DFT results

## Fe₃Ni₆Ga (space group P2₁/m)
r2SCAN results
electrons per atom (filled shells, Fe 3d): 6.6
band centre from the Fermi level (filled shells, Fe 3d): -3.22 eV
electrons per atom (filled shells, Ni 3d): 8.8
band centre from the Fermi level (filled shells, Ni 3d): -2.30 eV
electrons per atom (filled shells, Ga 4s): 1.2
band centre from the Fermi level (filled shells, Ga 4s): -7.63 eV

## EuTl₂ (space group P6₃/mmc)
r2SCAN results
electrons per atom (filled shells, Eu 5d): 1.5
band centre from the Fermi level (filled shells, Eu 5d): -3.05 eV
electrons per atom (filled shells, Eu 4f): 6.9
band centre from the Fermi level (filled shells, Eu 4f): -0.47 eV
electrons per atom (filled shells, Tl 6s): 1.2
band centre from the Fermi level (filled shells, Tl 6s): -6.89 eV

## Sc₆CuIn₂ (space group P6̄2m)
r2SCAN results
electrons per atom (filled shells, In 5p): 2.8
band centre from the Fermi level (filled shells, In 5p): -1.89 eV

## Ba₃Mn₂ZrO₉ (space group P6₃/mmc)
r2SCAN+U results
electrons per atom (filled shells, O 2p): 5.1
band centre from the valence band top (filled shells, O 2p): -2.04 eV

## Y₆Ga₂Al (space group P6̄2m)
r2SCAN results
electrons per atom (filled shells, Al 3p): 2.6
band centre from the Fermi level (filled shells, Al 3p): -1.33 eV

## Sr2Pt4Sb3As (space group P-4m2)
r2SCAN results
electrons per atom (filled shells, Pt 5d): 9.1
band centre from the Fermi level (filled shells, Pt 5d): -3.52 eV
electrons per atom (filled shells, Sb 5s): 1.7
band centre from the Fermi level (filled shells, Sb 5s): -10.04 eV
electrons per atom (filled shells, Sb 5p): 3.6
band centre from the Fermi level (filled shells, Sb 5p): -3.88 eV

## MgMnO2 (space group R-3m)
r2SCAN+U results
electrons per atom (filled shells, Mn 3d): 5.2
band centre from the valence band top (filled shells, Mn 3d): -2.71 eV
electrons per atom (filled shells, O 2p): 5.4
band centre from the valence band top (filled shells, O 2p): -3.74 eV

## InSBr (space group P3m1)
r2SCAN+rVV10 results
electrons per atom (filled shells, In 5s): 0.9
band centre from the valence band top (filled shells, In 5s): -5.37 eV
electrons per atom (filled shells, In 5p): 1.5
electrons per atom (filled shells, S 3p): 4.6
band centre from the valence band top (filled shells, S 3p): -1.49 eV
electrons per atom (filled shells, Br 4p): 5.3

## PdSbAs (space group P2₁3)
r2SCAN results
electrons per atom (filled shells, As 4s): 1.7
band centre from the Fermi level (filled shells, As 4s): -10.87 eV
electrons per atom (filled shells, As 4p): 3.5
band centre from the Fermi level (filled shells, As 4p): -3.14 eV

## ordered Ta₀.₅Nb₀.₅ON (space group C2/m)
r2SCAN results
electrons per atom (filled shells, Ta 5d): 2.4
band centre from the valence band top (filled shells, Ta 5d): -3.93 eV
electrons per atom (filled shells, Nb 4d): 2.7
band centre from the valence band top (filled shells, Nb 4d): -3.41 eV
electrons per atom (filled shells, O 2p): 4.9
band centre from the valence band top (filled shells, O 2p): -3.18 eV

## dhcp La (space group P6₃/mmc)
r2SCAN results
electrons per atom (filled shells, La 5d): 2.3
band centre from the Fermi level (filled shells, La 5d): -0.92 eV
electrons per atom (filled shells, La 4f): 0.1
band centre from the Fermi level (filled shells, La 4f): -0.60 eV

## Cu₈Sb (space group I4/mmm)
r2SCAN results
electrons per atom (filled shells, Cu 3d): 9.8
band centre from the Fermi level (filled shells, Cu 3d): -3.16 eV
electrons per atom (filled shells, Sb 5s): 1.7
band centre from the Fermi level (filled shells, Sb 5s): -10.18 eV
electrons per atom (filled shells, Sb 5p): 3.9
band centre from the Fermi level (filled shells, Sb 5p): -4.77 eV

## Na₃GdI₃Br₃ (space group R3)
r2SCAN+rVV10 results
electrons per atom (filled shells, Gd 5d): 1.7
electrons per atom (filled shells, Gd 4f): 7.1
band centre from the valence band top (filled shells, Gd 4f): -4.53 eV
electrons per atom (filled shells, I 5p): 5.5
band centre from the valence band top (filled shells, I 5p): -1.07 eV
electrons per atom (filled shells, Br 4p): 5.6

## CuInF₆ (space group R3̄)
r2SCAN results
electrons per atom (filled shells, Cu 3d): 8.6
band centre from the valence band top (filled shells, Cu 3d): -3.02 eV
electrons per atom (filled shells, In 5s): 0.4
band centre from the valence band top (filled shells, In 5s): -4.48 eV
electrons per atom (filled shells, In 5p): 0.5
band centre from the valence band top (filled shells, In 5p): -2.71 eV

## Ca₂AuGa₄Al₃ (space group P4̄m2)
r2SCAN results
electrons per atom (filled shells, Au 5d): 9.6
band centre from the Fermi level (filled shells, Au 5d): -5.14 eV
electrons per atom (filled shells, Ga 4s): 1.1
band centre from the Fermi level (filled shells, Ga 4s): -6.80 eV
electrons per atom (filled shells, Ga 4p): 2.5
band centre from the Fermi level (filled shells, Ga 4p): -3.20 eV

## GdScO₃ (space group R3̄c)
r2SCAN results
electrons per atom (filled shells, O 2p): 4.9
band centre from the valence band top (filled shells, O 2p): -1.88 eV